## CsTl2CuF5 (space group #127)
r²SCAN results
cell volume (18 atoms): 345.2 Å³

## Zn3Hg3Se5Te (space group P3m1)
r²SCAN results
cell volume: 324.0 Å³
number of atoms in the cell: 12

## Sr3Ag4Ga4 (space group #71)
r²SCAN results
cell volume (Z = 2): 516.1 Å³

## WAg2 (space group #71)
rev-vdW-DF2 results
cell volume (Z = 2): 98.68 Å³

## Au (space group I4/mmm)
RPBE results
remark: doubtful: it relaxed to a cell whose proportions differ from the given one's by over 8%
cell volume: 37.48 Å³
number of atoms in the cell: 2
volume per atom: 18.74 Å³

## Fe2MnAl (space group #139)
r²SCAN results
cell volume: 101.2 Å³
number of atoms in the cell: 8

## LuZrGa4 (space group Imm2)
r²SCAN results
cell volume (12 atoms): 217.2 Å³

## Nb3Ru4Al (space group #139)
SevenNet-0 (machine-learned potential) results
cell volume (16 atoms): 248.8 Å³

## Ti2CSi (space group R-3m)
PET-MAD-S 1.6 (machine-learned potential) results
cell volume (hexagonal axes, 12 atoms): 156.5 Å³

## MgCdSn2P4 (space group #17)
r²SCAN results
cell volume: 404.2 Å³
number of formula units Z: 2

## Fe6AlGe (space group #123)
HISS results
remark: doubtful: it relaxed to a cell whose proportions differ from the given one's by over 8%
cell volume (8 atoms): 104.6 Å³

## CsHgF2 (space group #115)
HSEsol results
cell volume: 425.0 Å³
number of atoms in the cell: 16

## CaIn2Ir4Ge4 (space group #121)
PET-OMAD-S (machine-learned potential) results
cell volume (22 atoms): 413.3 Å³

## tin(IV) selenide (space group #166)
HSE06+D3 results
cell volume (hexagonal axes, Z = 3): 244.9 Å³

## MgZnO2 (space group #65)
LDA results
cell volume: 191.6 Å³
number of formula units Z: 4

## CdPtSn2O6 (space group #65)
HSE06 results
cell volume (20 atoms): 250.0 Å³

## Mg2Sb (space group Fm-3m)
GGA-PBE results
cell volume: 333.6 Å³
number of formula units Z: 4
volume per atom: 27.80 Å³

## Heusler TiRu2Ga
GGA-PBEsol results
cell volume (Z = 4): 219.1 Å³

## MgMoSe4 (space group #13)
GGA-PBEsol results
cell volume (12 atoms): 273.5 Å³

## iron (space group #225)
PET-OMat-S (machine-learned potential) results
cell volume (4 atoms): 41.32 Å³

## NbV2Pd6 (space group #12)
r²SCAN results
cell volume (18 atoms): 272.3 Å³

## CaAl2Ge2 (space group #12)
HSE06 results
cell volume (Z = 2): 216.8 Å³

## Na5Y4Si4O16F (space group I-4)
r²SCAN results
cell volume: 721.2 Å³
number of atoms in the cell: 60
volume per atom: 12.02 Å³

## rhombohedral barium bismuthate
SevenNet-0 (machine-learned potential) results
cell volume (hexagonal axes): 517.0 Å³
number of formula units Z: 6

## K2SrP4O12 (space group I-4)
r²SCAN results
cell volume (38 atoms): 562.8 Å³

## Ta2WGe2 (space group #127)
r²SCAN results
cell volume (10 atoms): 160.5 Å³

## V6WSn (space group Pm-3)
WC results
cell volume: 114.4 Å³
number of atoms in the cell: 8

## Si2As3PO14 (space group #1)
GGA-PBEsol results
cell volume: 208.4 Å³
number of formula units Z: 1

## hcp indium
GGA-PBEsol results
cell volume: 51.45 Å³
number of atoms in the cell: 2
volume per atom: 25.72 Å³

## B2 CdAg
GGA-PBEsol results
cell volume (Z = 1): 36.13 Å³

## TiTaO4 (space group #36)
MACE-MPA-0 (machine-learned potential) results
cell volume (24 atoms): 305.6 Å³

## C5H8N4O4 (space group #9)
r2SCAN+rVV10 results
cell volume (84 atoms): 750.1 Å³
volume per atom: 8.930 Å³